Pt3Ge2Si2 in C2/m, (001) surface, 10.0 Å film by GGA-PBEsol => density of states within about 0.2 eV of the Fermi level 0.401 states/eV per atom
sodium magnesium uranium nitride (Na4MgU3N8) in No. 166 by r²SCAN => energy above hull 0.0 meV/atom, cohesive energy 4.90 eV/atom, density 6.92 g/cm³, formation energy with spin-orbit coupling -1.151 eV/atom
Ba6Sb2NSe in No. 14 by r2SCAN+rVV10 => computed band gap with spin-orbit coupling 0.00 eV
C18H13BrS in P-1 by HSE => computed least direct gap 3.48 eV, computed band gap with spin-orbit coupling 3.40 eV
orthorhombic NdCrO3 by r2SCAN+U => distance to the next valence band of its spin 0.00 eV
Hf3VC2N2 in No. 99 by BEEF-vdW (remark: doubtful: the cell isn't fully relaxed) => density of states within about 0.2 eV of the Fermi level 0.493 states/eV per atom, spin polarisation near the Fermi level 55.95 %, largest spin moment on one atom 1.277 μB
hafnium zirconium selenide (Hf2ZrSe6), neutral selenium vacancy defect (Vac_{Se}) (next to 2 Hf and 1 Zr) in a sheet, 27-atom supercell by HSE => ionization energy 4.74 eV
intermetallic La8NiSn2 in No. 12 by r²SCAN => elastic constant (C46) -0.9 GPa
chalcopyrite CdSnAs2 in No. 122 by GGA-PBE => bulk modulus 47 GPa
bismuth indium selenide (BiIn3Se6) in No. 11, hafnium replacing bismuth (Hf_{Bi}), site fraction 1/4 by HSE06+D3(BJ) => computed widest gap near the Fermi level 1.402 eV, computed gap between filled and empty levels 0.000 eV
calcium bismuth oxide (CaBi2O6) in No. 162, (11-20) surface plane, 5.5 Å thick by SCAN+rVV10 => surface electron affinity 6.25 eV
yttrium phosphide (Y2P) in No. 166 by r2SCAN+rVV10 => field gradient Vzz (Y) -1.12 ×10²¹ V/m², field gradient's asymmetry (Y) 0.00, field gradient Vzz (P) 1.96 ×10²¹ V/m², field gradient's asymmetry (P) 0.00
intermetallic MnFe5Co6 in No. 65 by GGA-PBEsol (remark: doubtful) => net moment 1.28 μB/atom
thallium palladium fluoride (Tl2PdF5) in No. 123 by r²SCAN => computed least direct gap 1.19 eV, computed band gap with spin-orbit coupling 1.02 eV
MgCoSiO4 olivine, at 600 kelvin by r2SCAN+U => lattice thermal conductivity (a) 2.7 W/(m K), lattice thermal conductivity (b) 4.5 W/(m K), lattice thermal conductivity (c) 5.2 W/(m K)
intermetallic ZrTaCo2 in No. 59 by GGA-PBEsol => shear modulus 57 GPa, Young's modulus 155 GPa
lithium actinium palladium germanide (LiAcPd2Ge2) in No. 164 by r²SCAN => volume 19.6 Å³/atom
lithium zirconium nitride (Li2ZrN2) in No. 164 by r2SCAN shifted to the HSE06 gap => onset of direct absorption at 1 per μm 3.54 eV, computed onset above band gap 0.77 eV, onset of direct absorption at 10 per μm 3.65 eV, direct absorption at 589 nm 0.00 per μm, efficiency of an ideal solar cell 0.5 μm thick by direct absorption 0.8 %
TlAsF6 in No. 148 by r²SCAN => electrons per atom (filled shells, As 4p) 0.9, band centre from the valence band top (filled shells, As 4p) -5.65 eV, electrons per atom (filled shells, F 2p) 5.5, band centre from the valence band top (filled shells, F 2p) -2.83 eV
BaF2(111) with a fcc Co(111) overlayer by r2SCAN+rVV10 with HSE06 band edges (remark: this method failed a lab check: a barrier's change between two metals on one substrate) => electron barrier 3.01 eV, hole barrier 5.83 eV
sodium nickel hydride (NaNiH3) in No. 221, at 600 kelvin by r²SCAN => cubic forces at classical thermal displacements percent of harmonic 29, four phonon percent of heat carrying phonons scattering 22, tunnelling percent of conductivity 2
neodymium platinum silicide (NdPt2Si2) in No. 129 by r²SCAN => density 11.03 g/cm³, energy above competing phases -90 meV/atom, states at Fermi level 0.45 per eV per atom
NaHoTe2 in R-3m by r2SCAN+rVV10 => density 5.99 g/cm³, energy above competing phases -109 meV/atom
rubidium gold bromide (Rb2AuBr7) in No. 139 by r2SCAN+rVV10 => computed least direct gap 1.36 eV, computed band gap with spin-orbit coupling 1.26 eV